First-principles data

YIrFeB2 (space group I-4m2) was studied in RPA@PBEsol (remark: doubtful: it includes the strain energy of another functional's geometry), where its formation energy from the elements equals -0.55 eV/atom.

Within MACE-MPA-0 (machine-learned potential), InAlO3 (space group P21/m) is found to have a lowest zone-centre optic mode frequency (negative when imaginary) of 82.94 1/cm.

Within r²SCAN, BaCaMg2Ni (space group P4/mmm) is found to have a total magnetic moment per atom of 0.15 Bohr magnetons per atom.

Within MACE-MPA-0 (machine-learned potential), Sc2ZnAl (space group P4/mmm) is found to have a formation energy from the elements of -0.42 eV/atom.

Within r2SCAN+rVV10, amorphous 38.9Al2O3·45.8MgO·15.3TiO2 (remark: a learned potential made the glass) is found to have a density of 3.150 g/cm3, an elastic modulus of 130.279 GPa, a mean number of nearest neighbours around a cation of 4.693, a mean nearest-neighbour bond distance of 1.893 angstrom and an E_form of -3.150 eV/atom.

Rb2NaInCl6 (space group Fm-3m) was studied in r2SCAN+rVV10, where its EFG tensor eigenvalue Vzz for Rb equals 0.00 ×10²¹ V/m², its EFG tensor eigenvalue Vzz for Na equals 0.00 ×10²¹ V/m², its EFG tensor eigenvalue Vzz for In equals 0.00 ×10²¹ V/m², its EFG tensor eigenvalue Vzz for Cl equals 10.8 ×10²¹ V/m², its EFG asymmetry parameter η at the Cl site equals 0.00 and its unsigned quadrupole coupling constant (QCC) of Cl equals 21.3 MHz.

Within r²SCAN, a Ru_Fe center (site 3 of 3) in W2Fe3Al2 (space group R3m) (1 in 12) is found to have a lattice parameter a of 4.069 angstrom, a length of lattice vector c of 19.70 angstrom, an average distance from the impurity site to the 14 nearest atoms of 2.688 angstrom and a change in average atomic volume of 1.262 %.

Within r2SCAN+rVV10 with HSE06 band edges, a film of Pm-3m ScPd3(110) on P213 ZrOS(110) (remark: this method failed a lab check: a barrier's change between two metals on one substrate) is found to have an n-SBH of 0.99 eV and a p-SBH of 2.49 eV.

Within r²SCAN, PdZn3Al12 (space group P4/mmm) is found to have a L* of 93, an a* of -1, a yellowness (b*) of -2 and a chroma (C*ab) of 2.

Pr2Co2Al (space group C2/c) was studied in r²SCAN, where its ρ × λ (worst axis) equals 42.3 ×10⁻¹⁶ Ω m².

Ba4Pd3ThO12 (space group R-3m) was studied in r²SCAN, where its electron effective mass in the ab plane equals 7.7 m₀ and its me* along c equals 11 m₀.

Within r2SCAN+rVV10, TmLuS2Br2 (space group Pmm2) (remark: 4f levels left out) is found to have an E_above_hull of 0.0 meV atom⁻¹ and a density of 5.67 g/cm3.

Within r²SCAN, PdSb2O4 (space group P4/ncc) is found to have an energy width ΔE of the hyperbolic window of 0.00 eV and an average interband ε₂ between 800 and 2500 nm of 0.77.

Within HSE06, the (010) surface of Sr2ZnGeN (space group P21/m) (9.4 Å film) is found to have an E_vac − EF of 3.28 eV.

A Sr_Ag center in Ag2ScInO4 (space group P-3m1) (in equilibrium with the phases into which the crystal would decompose) was studied in r2SCAN with HSE06 band edges, where its defect formation energy at the valence band maximum (q = +1) equals 0.75 eV and its defect formation energy at the valence band maximum (q = 0) equals 2.88 eV.

A Cl_O center in lead uranate (space group Pbcm) (site 8e at 0.3 0.09 0.58) was studied in r2SCAN with HSE06 band edges, where its (+/0) thermodynamic transition level above the valence band edge equals 1.69 eV and its (+/0) thermodynamic transition level below the conduction band edge equals 1.45 eV.